Formula	Space group	Case	Functional	Remark	Result	measured
bixbyite In2O3	-	at the r2SCAN geometry	DFT-HSE06	on the structure from r²SCAN	optical dielectric constant 4.04	electronic permittivity 4.08 (single crystal)
KIn3Cr2O8(OH)6	R-3m	-	DFT-r2SCAN	-	optical dielectric constant 3.13; ε_ionic 4.32; refractive index (RI) 1.77; birefringence Δn 0.023; sub-bandgap reflectance 0.077; electronic contribution to the polarizability 31.0 Å³ per formula unit	-
Cu2O	Cmcm	-	DFT-HSE06	-	optical dielectric constant 5.90; refractive index (RI) 2.43; birefringence Δn 0.080; sub-bandgap reflectance 0.174; electronic contribution to the polarizability 5.80 Å³ per formula unit	Cu2O (cuprite, Pn-3m): refractive index 2.849 (at 671 nm); Cu2O (phase not stated): electronic permittivity 6.46 (at 5 K or lower)
hexagonal PuH3	P63/mmc	-	DFT-HSE06	-	optical dielectric constant 7.37; refractive index (RI) 2.71; birefringence Δn 0.139; sub-bandgap reflectance 0.213; electronic contribution to the polarizability 6.64 Å³ per formula unit	-
BaReH9	Cmcm	-	DFT-r2SCAN	-	optical dielectric constant 3.56; ε_ionic 7.18; refractive index (RI) 1.89; birefringence Δn 0.042; sub-bandgap reflectance 0.094; electronic contribution to the polarizability 12.4 Å³ per formula unit	-
monoclinic AlNbO4	C2/m	-	DFT-HSE06	-	optical dielectric constant 3.65; refractive index (RI) 1.91; birefringence Δn 0.077; sub-bandgap reflectance 0.098; electronic contribution to the polarizability 7.93 Å³ per formula unit	-
RbMnP	P4/nmm	-	DFT-HSE06	-	optical dielectric constant 6.46; refractive index (RI) 2.54; birefringence Δn 0.424; sub-bandgap reflectance 0.189; electronic contribution to the polarizability 11.1 Å³ per formula unit	-
Ag2ZnCoF6	P21/c	-	r2SCAN+U and HSE06	-	optical dielectric constant 2.68; ε_ionic 6.01; refractive index (RI) 1.64; birefringence Δn 0.006; sub-bandgap reflectance 0.059; electronic contribution to the polarizability 10.7 Å³ per formula unit	-
6H-BaTcO3	-	-	DFT-HSE06	-	optical dielectric constant 6.05; refractive index (RI) 2.46; birefringence Δn 0.187; sub-bandgap reflectance 0.178; electronic contribution to the polarizability 10.2 Å³ per formula unit	-
BiGaO3	P4mm	-	DFT-r2SCAN	has imaginary modes	optical dielectric constant 5.33; refractive index (RI) 2.31; birefringence Δn 0.260; sub-bandgap reflectance 0.157; electronic contribution to the polarizability 9.04 Å³ per formula unit; maximum polar-mode LO frequency ωLO 704 cm-1	-
Na5Fe3Sb2O10	P1	-	HSE06, on the structure from r2SCAN+U	-	optical dielectric constant 3.67	-
Tl2(C2H2O4)(C2O4)	P21/c	-	DFT-HSE06	-	optical dielectric constant 3.14; refractive index (RI) 1.77; birefringence Δn 0.136; sub-bandgap reflectance 0.077; electronic contribution to the polarizability 19.5 Å³ per formula unit	-